Simulation summary

At the r²SCAN level, monoclinic Co2 F2 Na2 O3 (C2) shows a total magnetic moment of 0.00 μB/formula unit.
At the HSEsol level, tetragonal Cd1 Ge7 In16 Te32 (I4̄) shows a total magnetic moment of 0.00 μB/formula unit.
According to r²SCAN, trigonal RhTiRuO₆ (rhodium titanium ruthenium oxide) (P3̄1c) has a total magnetic moment of 0.00 μB/formula unit.
At the LDA level, tetragonal trinickel phosphide (I4̄) shows a total magnetic moment of 0.00 μB/formula unit.
At the r²SCAN level, tetragonal SrLaNi₂N₂ (strontium lanthanum nickel nitride) (P4̄m2) shows a total magnetic moment of 1.04 μB/formula unit.
According to optPBE-vdW, monoclinic Ag1 Ce2 Cu1 O2 S2 (P2₁/m) (remark: another spin order may be lower) has a total magnetic moment of 1.59 μB/formula unit.
According to r²SCAN, hexagonal HfCo₆Si₄ (hafnium cobalt silicide) (P6̄m2) has a total magnetic moment of 0.00 μB/formula unit.
At the r²SCAN level, tetragonal Li₂YP₂ (lithium yttrium phosphide) (I4/mmm) shows a total magnetic moment of 0.00 μB/formula unit.
According to r²SCAN+rVV10, cubic HgAl₂S₄ (mercury aluminum sulfide) (Fd3̄m) has a total magnetic moment of 0.00 μB/formula unit.
At the GGA-PBE level, tetragonal UNi₂P₂ (uranium nickel phosphide) (I4/mmm) shows a total magnetic moment of 0.00 μB/formula unit.
According to r²SCAN+rVV10, TlCrSnS4 (Pm) has a total magnetic moment of 0.00 μB/formula unit.
At the r²SCAN level, monoclinic Al2 O7 Si2 (C2/c) shows a total magnetic moment of 0.00 μB/formula unit.
According to MS0, tetragonal Ti₈Mn₂Co₃Rh₃ intermetallic (I4/mmm) (remark: doubtful; another spin order may be lower) has a total magnetic moment of 3.74 μB/formula unit.
According to r²SCAN, rhombohedral Mg₂AgB₃ (magnesium silver boride) (R3̄m) has a total magnetic moment of 0.00 μB/formula unit.
According to GGA-PBEsol, orthorhombic Mn₅Fe₂Ni₃ intermetallic (Cmmm) (remark: another spin order may be lower) has a total magnetic moment of 19.05 μB/formula unit.
At the r²SCAN level, ThNi2B2C (I4/mmm) shows a total magnetic moment of 0.00 μB/formula unit.
At the HSE level, NbRuCoTi (F-43m) (remark: not the ground state) shows a total magnetic moment of 1.88 μB/formula unit.
According to LDA, trigonal CrFeSb₂ (chromium iron antimonide) (P3̄m1) (remark: doubtful: the run may have ended in a false, metastable or unconverged electronic or spin state) has a total magnetic moment of 0.00 μB/formula unit.
According to r²SCAN, monoclinic YFe₃CoB₄ (yttrium iron cobalt boride) (P2₁/m) has a total magnetic moment of 2.54 μB/formula unit.
According to GGA-PBE, rhombohedral Fe₂CoNi₂ intermetallic (R3̄m) (remark: another spin order may be lower) has a total magnetic moment of 7.83 μB/formula unit.
At the r²SCAN level, trigonal lead(II) hexacyanoferrate(II) (P3̄) shows a total magnetic moment of 0.00 μB/formula unit.
At the r²SCAN level, monoclinic Cu₄AuZn intermetallic (P2₁/m) shows a total magnetic moment of 0.00 μB/formula unit.
At the r²SCAN+rVV10 level, trigonal Ba1 O6 P2 Yb1 (P312) shows a total magnetic moment of 0.00 μB/formula unit.
At the MVS level, YFe2Ge2 (I4/mmm) shows a total magnetic moment of 4.97 μB/formula unit.
At the SOGGA11 level, trigonal Co₃Pt₂ intermetallic (P3̄m1) (remark: another spin order may be lower) shows a total magnetic moment of 5.47 μB/formula unit.
At the HSE level, Cs4MnFe3O8 (C2) shows a total magnetic moment of 0.00 μB/formula unit.
At the r²SCAN+rVV10 level, monoclinic LaBi₃Te₆ (lanthanum bismuth telluride) (P2₁/m) shows a total magnetic moment of 0.00 μB/formula unit.
According to r²SCAN+rVV10, Na10CaPdSc4In2O16 (P-1) has a total magnetic moment of 0.00 μB/formula unit.
At the r²SCAN level, monoclinic As1 Cu3 S3 Se1 (Cm) shows a total magnetic moment of 0.00 μB/formula unit.
At the r²SCAN level, hexagonal VMo₂N₃ (vanadium molybdenum nitride) (P6₃mc) shows a total magnetic moment of 0.00 μB/formula unit.
At the GGA-PBEsol level, monoclinic Fe₅Ni₂ intermetallic (C2/m) shows a total magnetic moment of 13.01 μB/formula unit.
According to r²SCAN, YIn3O6 (P21/m) has a total magnetic moment of 0.00 μB/formula unit.